DFT results

[r²SCAN] LiPtAu2O4 (P2/m): unit cell volume = 97.76 Å³, number of formula units Z = 1
[PBEsol] ScTi14Re5OsB18 (Amm2): volume of the unit cell = 814.3 Å³, number of atoms in the cell = 78
[LDA] Sc3Ir2Ag (P4/mmm): cell volume (6 atoms) = 100.2 Å³, volume per atom = 16.69 Å³
[r²SCAN] Ta20Os7Au3 (Amm2): unit cell volume = 1013 Å³, number of formula units Z = 2